monoclinic ordered SnSe0.2S0.8 (C2/m, no. 12), holes in the valence band | r2SCAN + SOC (remark: The undoped crystal's own electrons and holes change the coefficient by 10 μV/K or more up to 10¹⁹ per cm³ at 300 K, up to 10²⁰ at 600 K and up to 10²⁰ at 900 K, and the second set's often at heavier doping and lower temperature too. Those values, of which some even have their sign reversed, hang on the gap, and on giving electrons and holes the same relaxation time. r2SCAN usually makes a gap too narrow. HSE06 gives these bands a gap of 0.13 eV) | peak thermoelectric power factor per relaxation time at 300 K: 19 ×10¹⁰ W/(m K² s) | peak thermoelectric power factor per relaxation time at 600 K: 49 ×10¹⁰ W/(m K² s) | peak thermoelectric power factor per relaxation time at 900 K: 87 ×10¹⁰ W/(m K² s)
rhombohedral Sr2La3CuFe4O15 (R-3m, no. 166) | r2SCAN+U | average Bader charge of Sr: 1.63 e | average Bader charge of La: 2.19 e | average Bader charge of Cu: 1.36 e | average Bader charge of Fe: 1.95 e | average Bader charge of O: -1.26 e